DFT results

## CaIrAs (#109)
r2SCAN results
elastic constant (C11): 147 GPa
elastic constant (C12): 55.8 GPa
elastic constant (C13): 102 GPa
elastic constant (C33): 197 GPa
elastic constant (C44): 30.8 GPa
elastic constant (C66): 26.0 GPa

## Ag2CdSiSe3S (#8)
r²SCAN+rVV10 results
elastic constant (C46): -0.1 GPa

## SrZnFe(PO4)2 (#2)
r²SCAN+U results
elastic constant (C44): 47.5 GPa
elastic constant (C55): 44.2 GPa
elastic constant (C66): 49.1 GPa
elastic constant (C14): -3.5 GPa
elastic constant (C15): -16.8 GPa
elastic constant (C16): 6.9 GPa

## Y6PtSe5 (#12)
r2SCAN results
elastic constant (C46): 14.8 GPa

## VMoRh6 (P-6m2)
r2SCAN results
elastic constant (C11): 493 GPa
elastic constant (C12): 180 GPa
elastic constant (C13): 176 GPa
elastic constant (C33): 546 GPa
elastic constant (C44): 120 GPa

## IrP2O7 (#2)
r2SCAN results
elastic constant (C24): 1.5 GPa
elastic constant (C25): 20.9 GPa
elastic constant (C26): -18.5 GPa
elastic constant (C34): 10.2 GPa
elastic constant (C35): -1.2 GPa
elastic constant (C36): -31.0 GPa

## LaPdPtGa (#187)
r2SCAN results
elastic constant (C11): 173 GPa
elastic constant (C12): 97.1 GPa
elastic constant (C13): 71.2 GPa
elastic constant (C33): 125 GPa
elastic constant (C44): 29.2 GPa

## GaAl2VO6 (#146)
r²SCAN+U and HSE06 results
elastic constant (C15): -1.7 GPa

## Ca4Zn3Ga5 (#6)
r2SCAN results
elastic constant (C46): 0.3 GPa

## Ag3GeF6 (#58)
r2SCAN results
elastic constant (C44): 7.5 GPa
elastic constant (C55): 23.4 GPa
elastic constant (C66): 3.7 GPa

## RuTa4S8 (#194)
r2SCAN results
elastic constant (C11): 244 GPa
elastic constant (C12): 71.6 GPa
elastic constant (C13): 48.2 GPa
elastic constant (C33): 181 GPa
elastic constant (C44): 71.0 GPa

## LaFe2As2 (#139)
r2SCAN results
elastic constant (C11): 153 GPa
elastic constant (C12): 62.4 GPa
elastic constant (C13): 65.1 GPa
elastic constant (C33): 108 GPa
elastic constant (C44): 33.3 GPa
elastic constant (C66): 58.0 GPa

## NH4V(NH3)O(PO4) (#4)
r²SCAN+U+rVV10 and HSE06 results
elastic constant (C11): 66.8 GPa
elastic constant (C12): 37.0 GPa
elastic constant (C13): 37.7 GPa
elastic constant (C22): 90.0 GPa
elastic constant (C23): 30.4 GPa
elastic constant (C33): 61.9 GPa

## FeCoAs (P-62m)
r2SCAN results
elastic constant (C11): 261 GPa
elastic constant (C12): 112 GPa
elastic constant (C13): 111 GPa
elastic constant (C33): 255 GPa
elastic constant (C44): 74.1 GPa

## SrPdSb2 (Cmcm)
r²SCAN+rVV10 results
elastic constant (C44): 18.4 GPa
elastic constant (C55): 15.8 GPa
elastic constant (C66): 28.4 GPa

## NiPdSn4 (#123)
r2SCAN results
elastic constant (C11): 129 GPa
elastic constant (C12): 74.0 GPa
elastic constant (C13): 70.8 GPa
elastic constant (C33): 137 GPa
elastic constant (C44): 27.5 GPa
elastic constant (C66): 34.9 GPa